Computed values

| crystal | space group | case | theory | remark | result | expt. |
|---|---|---|---|---|---|---|
| trigonal BiCrUO6 | P-31c | - | r2SCAN+U | - | size of the spin moment per chromium atom with spin-orbit interaction included 2.39 Bohr magnetons | - |
| monoclinic AlGaB2Sb3As | Pm | - | HSE06 | - | orientationally averaged effective hole mass (harmonic average) 0.211 m_e; AlB3Sb3As–AlGa3Sb3As mixing energy (Pm endmembers as reference) 34.77 meV/atom | - |
| tetragonal YAl6 | P4/nbm | strontium substitutional on yttrium (Sr(Y)), 1 in 4 | GGA-PBEsol | - | near-Fermi-level density of states (DOS, window half-width ≈ 0.4 eV) 0.304 states/eV per atom | - |
| monoclinic K2LiNp2S6 | C2/m | - | r2SCAN+rVV10 | - | EFG V_zz (K) -1.86 ×10²¹ V/m²; electric field gradient asymmetry η at the potassium nucleus 0.41; absolute value of the nuclear quadrupole coupling constant of potassium 2.72 MHz; position of the highest-frequency peak in the potassium NQR spectrum 1.39 MHz; EFG V_zz (Li) 0.033 ×10²¹ V/m²; electric field gradient asymmetry η at the lithium nucleus 0.43 | - |
| monoclinic CdGaBr5 | C2/c | - | r2SCAN+rVV10 | - | E above hull 73 meV/atom; cohesive energy 2.59 eV per atom; volumetric mass density 4.26 g cm⁻³ | - |
| monoclinic SrBi(BO3)2 | C2/c | - | r²SCAN | - | C11 141 GPa; C12 101 GPa; C13 72.5 GPa; C22 172 GPa; C23 36.0 GPa; C33 129 GPa | - |
| tetragonal Sr2MgPt3Ge4 | P-4m2 | - | r²SCAN | - | free-carrier plasma frequency 4.68 eV; Fermi-surface rms average of v_F 6.23 ×10⁵ m/s; figure of merit ρ_0λ 14.7 ×10⁻¹⁶ Ω m²; minimum plasma frequency 3.66 eV; ω_p,max 5.12 eV; product of bulk resistivity and mean free path (ρ_0λ) along the optimal axis 12.5 ×10⁻¹⁶ Ω m² | - |
| triclinic C30H14CuF8O4 | P-1 | - | r2SCAN+rVV10 | - | EFG V_zz (Cu) 4.00 ×10²¹ V/m²; electric field gradient asymmetry η at the copper nucleus 0.74; absolute value of the nuclear quadrupole coupling constant of copper 21.3 MHz; position of the highest-frequency peak in the copper NQR spectrum 11.6 MHz | - |
| orthorhombic ZnNiPtO4 | Imma | - | r2SCAN+U | - | EFG V_zz (Zn) -4.22 ×10²¹ V/m²; electric field gradient asymmetry η at the zinc nucleus 0.56; absolute value of the nuclear quadrupole coupling constant of zinc 12.4 MHz; position of the highest-frequency peak in the zinc NQR spectrum 3.54 MHz; EFG V_zz (Ni) 5.56 ×10²¹ V/m²; electric field gradient asymmetry η at the nickel nucleus 0.12 | - |
| Sr2MnHfO6 | I4/m | at 300 K | r2SCAN+U | - | phonon frequency below which 50% of the heat is carried 143 1/cm; phonon frequency below which 90% of the heat is carried 387 1/cm | - |
| NaMnCl3 | R-3 | - | r2SCAN+U | - | √⟨u²⟩ per Cartesian component for Na at 298 K 0.154 Å; √⟨u²⟩ per Cartesian component for Mn at 298 K 0.127 Å; √⟨u²⟩ per Cartesian component for Cl at 298 K 0.140 Å | - |
| Sr2Cu4Sn3Ge | P-4m2 | - | r²SCAN | - | ⟨V_Bader⟩(Sr) 19.1 Å3; ⟨V_Bader⟩(Cu) 17.9 Å3; ⟨V_Bader⟩(Sn) 26.6 Å3; ⟨V_Bader⟩(Ge) 23.1 Å3 | - |
| orthorhombic La6GeSb2 | Amm2 | - | r2SCAN+rVV10 | - | G 26.5 GPa; Young's modulus (Y) 67.7 GPa; Poisson's ratio 0.28; volumetric mass density 6.63 g cm⁻³; bulk modulus 50.2 GPa; universal anisotropy index A^U 0.18 | - |
| trigonal K3ThU2O9 | P3m1 | - | r2SCAN+U shifted to the HSE06 gap | - | long-wavelength index of refraction 1.96; electronic dielectric constant 3.84; index of refraction at 589 nm 2.01; long-wavelength Δn 0.002; birefringence at a wavelength of 589 nm 0.002; V_d 27 | - |
| tetragonal Ra2PdO4 | I4/mmm | - | r²SCAN | - | ρ × λ (worst axis) 234 ×10⁻¹⁶ Ω m² | - |
| monoclinic niobium pentafluoride | C2/m | - | PET-OMat (a learned potential that was trained on PBE), at its own relaxed structure and not DFT's | - | ΔH_f -2.98 eV per atom | formation enthalpy -1814.7 kJ/mol, or -3.1347 eV/atom (298 K) |
| hexagonal ordered Sr0.5Ca0.5Pd2Ge | P-6m2 | - | r²SCAN | metallic, and in good metals electrons carry most of the heat | B/G 2.39; longitudinal sound velocity 3.88 km/s; shear sound velocity 2.01 km/s; v_m 2.25 km/s; Debye temperature (Θ_D) 244 K; minimum lattice thermal conductivity 0.58 W/mK | - |
| CaCr6S8 | R-3 | - | r²SCAN | - | n(Cr 3d) per atom summed over filled states 4.9; occupied Cr 3d band center relative to the Fermi level -2.76 eV; n(S 3p) per atom summed over filled states 4.8; occupied S 3p band center relative to the Fermi level -4.10 eV | - |
| monoclinic TiWS2Se2 | Cm | - | r2SCAN+rVV10 | - | atomic volume 19.9 Å³/atom | - |
| monoclinic LiBa2Fe2N3 | C2/c | - | r2SCAN shifted to the HSE06 gap | - | b-axis refractive index at 589 nm 3.10; refractive index at 589 nm at 34° to the c axis 3.04; refractive index at 589 nm in a direction 32° from the a axis 4.18 | - |
| P63mc ZnO(10-10) on P2/c ScNbO4(010) | - | - | r2SCAN+rVV10 | - | work per unit area to separate the interface into two free surfaces 1.80 J/m²; minimum distance across the interface d_min 1.98 Å; interface dipole potential step ΔV 0.165 eV | - |
| RbKZrTe3 | C2/m | - | an independent-particle absorption spectrum (r2SCAN+rVV10, shifted to HSE06's gap) | - | computed absorption onset relative to the band gap 0.24 eV; birefringence at a wavelength of 589 nm 1.277; index of refraction at 589 nm 4.14 | - |
| orthorhombic BaSrMgAsP | Cmc21 | conduction-band electrons | r2SCAN + SOC | - | Seebeck coefficient at 600 K and a carrier concentration of 1e+18 cm⁻³ -491 uV/K; Seebeck coefficient at 600 K and a carrier concentration of 1e+19 cm⁻³ -296 uV/K; Seebeck coefficient at 600 K and a carrier concentration of 1e+20 cm⁻³ -127 uV/K; Seebeck coefficient at 600 K and a carrier concentration of 1e+21 cm⁻³ -61 uV/K | - |
| Fm-3m Co2MnSi(110) on Ia-3 Gd2O3(110) | - | - | r2SCAN+rVV10 with HSE06 band edges | this method failed a lab check: a barrier's change between two metals on one substrate; 4f levels left out | E_c − E_F at the interface 2.48 eV; E_F − E_v at the interface 2.91 eV | - |
| monoclinic Sr4Nb5O15 | C2/m | - | r²SCAN | - | atomic volume 13.4 Å³/atom | - |
| tetragonal Fe2AlSi | P4/mmm | - | r2SCAN-L | - | near-Fermi-level density of states (DOS, window half-width ≈ 0.2 eV) 0.891 states/eV per atom; ⟨v_F⟩ 2.710 10⁵ m/s | - |
| Zr3Ni2Si4 | C2/m | - | r²SCAN | - | n(Zr 4d) per atom summed over filled states 3.2; occupied Zr 4d band center relative to the Fermi level -2.63 eV; n(Ni 3d) per atom summed over filled states 8.9; occupied Ni 3d band center relative to the Fermi level -2.55 eV; n(Si 3p) per atom summed over filled states 3.0; occupied Si 3p band center relative to the Fermi level -3.92 eV | - |
| monoclinic Ca2YHfBi4 | P2/m | - | r2SCAN+rVV10 | - | NN Hf–Bi separation 3.00 Å; NN Y–Bi separation 3.11 Å; NN Ca–Bi separation 3.16 Å | - |
| rhombohedral Sr6CaZr(BO3)6 | R-3 | - | r²SCAN | - | root-mean-square displacement of strontium along the c axis at 298 K 0.090 Å; √⟨u_⊥c²⟩ of Sr at 298 K 0.093 Å; root-mean-square displacement of calcium along the c axis at 298 K 0.080 Å; √⟨u_⊥c²⟩ of Ca at 298 K 0.084 Å; root-mean-square displacement of zirconium along the c axis at 298 K 0.064 Å; √⟨u_⊥c²⟩ of Zr at 298 K 0.071 Å | - |
| cubic Y3ScO6 | Ia-3 | XPS Y 3d signal, reference: yttrium, in space group 194 | r²SCAN | - | VBM-referenced binding energy (BE) 154.42 eV; ΔBE -1.38 eV; core-level shift in the initial-state approximation -3.80 eV; final-state relaxation component of ΔBE 2.43 eV | - |
| a-As-Se-Ga (33 at.% Se and 17 at.% Ga, balance As) | - | - | r2SCAN+rVV10 | a learned potential made the glass | electronic contribution to the dielectric constant 10.4; relative permittivity ε_r (static) 16.3 | - |
| layered perovskite Sr2RuO4 | I4/mmm | dilute Ga solute | r²SCAN | it replaces Ru | enthalpy of solution at saturation -0.05 eV; volume change of the host lattice -0.7 Å³ per solute atom | - |